{"formula": "NbSiAs", "sg": "P4/nmm, no. 129", "xc": "r2SCAN+rVV10", "cell volume [Å³]": 96.54, "number of formula units Z": 2}
{"formula": "ReTaS2Se2", "sg": "P-6m2, no. 187", "xc": "PBE+D3(BJ)", "cell volume [Å³]": 111.7, "number of formula units Z": 1, "volume per atom [Å³]": 18.62}
{"formula": "Zr7O11N2", "sg": "P1, no. 1", "xc": "r2SCAN meta-GGA", "cell volume [Å³]": 470.0, "number of atoms in the cell": 40}
{"formula": "ZnIrSc2", "sg": "Fm-3m, no. 225", "xc": "r2SCAN meta-GGA", "cell volume (Z = 4) [Å³]": 277.3}